Computed values

With r2SCAN+rVV10 with HSE06 band edges, we obtain for a Nb(100)/triclinic HfZrO$_{4}$(110) [baddeleyite (110)] stack, fit 4 (remark: this method failed a lab check: a barrier's change between two metals on one substrate) an electron barrier of 0.982 eV and a hole barrier of 4.39 eV. Calculations on In$_{2}$AsP(110) covered by MoSi$_{2}$ with r2SCAN with HSE06 band edges (remark: this method failed a lab check: a barrier's change between two contacts on one III–V crystal; this method failed a lab check: a barrier's change between two nitrides or other such compounds on Si or Ge) yield an electron barrier of -0.21 eV and a hole barrier of 0.96 eV. Calculations on a TiN(100)/KO(010) stack with r2SCAN+rVV10 with HSE06 band edges (remark: this method failed a lab check: a barrier's change between two metals on one substrate) yield an electron barrier of 1.01 eV and a hole barrier of 3.23 eV. With r2SCAN+rVV10 with HSE06 band edges, we obtain for Pm-3n W(111) on P63/mmc SrIn2P2(0001) (remark: this method failed a lab check: a barrier's change between two metals on one substrate) an electron barrier of 0.447 eV and a hole barrier of 0.556 eV. With r2SCAN+rVV10 with HSE06 band edges, we obtain for an Ag(100)/RbLaSe$_{2}$(10-14) stack, fit 2 (remark: this method failed a lab check: a barrier's change between two metals on one substrate) an electron barrier of 0.720 eV and a hole barrier of 2.15 eV. With r2SCAN+rVV10 with HSE06 band edges, we obtain for Au(111)/MgCO$_{3}$(10−14) an electron barrier of 3.49 eV. Calculations on a NiSi(011)/AgGaS$_{2}$(101) stack with r2SCAN+rVV10 with HSE06 band edges (remark: this method failed a lab check: a barrier's change between two metals on one substrate) yield an electron barrier of 0.847 eV and a hole barrier of 1.42 eV. With r2SCAN+rVV10 with HSE06 band edges, we obtain for I4/mcm Zr2Ni(110) on C2/m Ga4GeO8(20-1) (remark: this method failed a lab check: a barrier's change between two metals on one substrate) an electron barrier of 0.49 eV and a hole barrier of 3.76 eV.